First-principles data

tetragonal UCeLi2F8 (I-4, No. 82) by r2SCAN+U -> energy separation to the next conduction band of the same spin 0.01 eV, energy distance to the bottom of the conduction band of opposite spin 0.90 eV, density of states effective mass of holes 33 mₑ, Nv at 300 K 4.8e+21 cm⁻³, energy separation to the next valence band of the same spin 0.04 eV
rhombohedral Ni3CoSi4 (R3, No. 146), under biaxial strain of +3% in the (11-20) plane by DFT-PBEsol -> electronic DOS in a window of about ±0.2 eV centered on the Fermi energy 0.324 states/eV per atom, E_strain 18.91 meV per atom, direction-averaged in-plane stress σip (positive for tension) 8.851 GPa
Mg3B7O13F (R3c) by DFT-r2SCAN (remark: without LO-TO splitting) -> ω_max(Γ) 1408 cm-1
rhombohedral SrAu4As2 (R-3m, No. 166) by DFT-r2SCAN -> E_form -0.3 eV/atom
rhombohedral germanium (R-3m, No. 166) by PET-OMat-S (machine-learned potential) -> c11 98.34 GPa, c12 52.64 GPa, c13 74.20 GPa, c33 76.88 GPa, c44 43.35 GPa
tetragonal Cu2Rh4Sc2B (I4/mmm, No. 139) by DFT-HSE06 -> lowest zone-center optical phonon frequency (negative if imaginary) 112.5 cm-1
SrAuGe3 (I4mm) by DFT-r2SCAN -> electronic DOS at the Fermi energy 0.25 per eV per atom
ScMgIn (P-62m) by DFT-r2SCAN -> E_form -0.4 eV/atom
orthorhombic AlZnTa2 (Amm2, No. 38), under biaxial strain of +2% in the (001) plane by DFT-PBEsol -> electronic DOS in a window of about ±0.2 eV centered on the Fermi energy 0.480 states/eV per atom, avg. Fermi velocity vF 3.839 10⁵ m/s, E_strain 13.10 meV per atom, direction-averaged in-plane stress σip (positive for tension) 6.414 GPa
monoclinic CdBiS2Br (C2/m, No. 12), H in an interstitial position (H_i) by r2SCAN with HSE06 band edges (remark: further charges may be stable) -> ZPL position for hole capture by a center of charge -1 2.13 eV, Franck–Condon relaxation energy on hole trapping by the -1 charge state 0.90 eV, average phonon energy for hole capture in charge state -1 26 meV, ΔEb (classical, nonradiative hole capture, q = -1) 0.42 eV, free-to-bound emission peak (radiative hole capture, initial q = -1) 1.23 eV, emission linewidth at 300 K for hole capture by the -1 charge state 0.53 eV
hexagonal Ga2Mn3Dy3Si (P-62m, No. 189) by DFT-r2SCAN -> largest local spin moment inside an atomic sphere, neglecting 4f moments 3.88 μB
monoclinic GaPd6Ba2Ge (C2/m, No. 12) by DFT-r2SCAN -> number of electrons in occupied 4p states per Ga atom 2.3, occupied Ga 4p band center relative to the Fermi level -2.70 eV, number of electrons in occupied 4s states per Ge atom 1.4, occupied Ge 4s band center relative to the Fermi level -9.27 eV, number of electrons in occupied 4p states per Ge atom 3.0, occupied Ge 4p band center relative to the Fermi level -3.23 eV